tetragonal Pd2CaAs2 in P4/mmm by r²SCAN => volume of the unit cell 96.10 Å³, number of atoms in the cell 5, volume per atom 19.22 Å³
Fe3Ni5Zn2 in P4/mmm by PET-OMat-S (machine-learned potential) => unit-cell volume 115.6 Å³, number of atoms in the cell 10